First-principles data

r2SCAN+rVV10 run on Fr5Br4F (I4) finished: formation enthalpy = -2.1 eV/atom
PBEsol run on Zr6N2O (P-31m) finished: formation enthalpy = -1.5 eV/atom
r²SCAN run on PtGe6S2Se5 (C2/m) (remark: doubtful: it includes the strain energy of another functional's geometry) finished: formation enthalpy = -0.1 eV/atom
MACE-MPA-0 (machine-learned potential) run on PdTi7Ge4 (P-3m1) finished: formation enthalpy = -0.5 eV/atom
r²SCAN run on Ba3SnRuO7 (I4mm) finished: formation enthalpy = -2.4 eV/atom
r2SCAN+rVV10 run on ZnNb2Se4 (Pnnm), no spin finished: formation enthalpy = -0.9 eV/atom
r²SCAN run on dinickel boride (Ni2B) (Fddd) finished: formation enthalpy = -0.3 eV/atom; vs expt.: Ni2B (tetragonal, I4/mcm): formation enthalpy -63.8 kJ/mol (298 K)
r²SCAN run on Y2Rh12As7 (P-3) finished: formation enthalpy = -0.8 eV/atom
r²SCAN run on Na2RhO2F (P-3m1) finished: formation enthalpy = -1.9 eV/atom
LDA run on LaPbS2Cl (P21/m) (remark: doubtful: it includes the strain energy of another functional's geometry) finished: formation enthalpy = -1.6 eV/atom
HSE06 run on BiAlO3 (Cm) finished: formation enthalpy = -2.1 eV/atom
PBEsol run on Mg2CdZnSe3S (Cm) finished: formation enthalpy = -1.0 eV/atom
r²SCAN run on HZO (HfZrO4) (P-4m2) finished: formation enthalpy = -3.7 eV/atom
r²SCAN run on Na4WO5 (C2/m) finished: formation enthalpy = -2.2 eV/atom
r²SCAN run on VPt12Sn3 (P4/mmm) finished: formation enthalpy = -0.4 eV/atom
HSE06 run on Ba4Sr6PdPt (C2/m) finished: formation enthalpy = -0.3 eV/atom